Q: What does G0W0@HSE06 give for Cs2AgAsTe4 [Fddd] (start: HSE06)?
A: The smallest direct quasiparticle gap from G0W0 on top of HSE06 is 0.82 eV and the excess of the smallest direct quasiparticle bandgap over the fundamental one in one-shot GW from HSE06 is 0.00 eV.

Task: estimate the G0W0@HSE06 result for Pr2S8Si2Sn [Cc] (remark: 4f levels left out).
Answer: smallest direct quasiparticle gap from G0W0 on top of HSE06 3.60 eV and excess of the smallest direct quasiparticle bandgap over the fundamental one in one-shot GW from HSE06 0.00 eV